Nb6GaCo [Pm-3, cubic] | PBEsol+DMFT | electronic heat capacity coefficient γ 39.440 mJ/(mol K²)
BaNiF6 (barium hexafluoronickelate(IV)), (11-20) film, ≈11 Å thick, F → Cl substitution at the outermost F sites | PBEsol+DMFT | electronic heat capacity coefficient γ 48.104 mJ/(mol K²)
Pd4Ni [Fmmm] | PBEsol+DMFT | electronic heat capacity coefficient γ 43.630 mJ/(mol K²)
La2PdNiSb2 [P-6m2, hexagonal] | PBEsol+DMFT | electronic heat capacity coefficient γ 6.600 mJ/(mol K²)
ErZrCo2 [Fm-3m, cubic] | PBEsol+DMFT | electronic heat capacity coefficient γ 15.420 mJ/(mol K²)
ZrCo6P4 [P-6m2, hexagonal] | PBEsol+DMFT | electronic heat capacity coefficient γ 24.88 mJ/(mol K²)
Rh3Ni [Pm-3m, cubic], (111) slab, 6.4 Å thin film | PBEsol+DMFT | electronic heat capacity coefficient γ 57.44 mJ/(mol K²)
HfMo3C2N2 [R-3m, rhombohedral] | PBEsol+DMFT | electronic heat capacity coefficient γ 15.104 mJ/(mol K²)